Formula	Space group	System	Theory	Result
CuSe(001) surface	Cmcm, no. 63	-	RPBE	DFT-RPBE adsorption energy E_ads of H 0.00 eV; DFT-RPBE adsorption energy E_ads of Cl 0.46 eV; hydrogen adsorption energy minus chlorine adsorption energy calculated with the RPBE functional -0.46 eV
PrNiRhAs₂(112) surface	P4/nmm, no. 129	-	RPBE	DFT-RPBE adsorption energy E_ads of H -0.40 eV; RPBE adsorption energy of OH -0.45 eV; H adsorption energy minus OH adsorption energy (RPBE) 0.05 eV
Ti₂Ta₂Nb₃B₄C₄(001) surface	Immm, no. 71	-	RPBE	DFT-RPBE adsorption energy E_ads of H -0.79 eV
FeB-type ZrGe(010) surface	-	slab: large	RPBE	DFT-RPBE adsorption energy E_ads of H -0.299 eV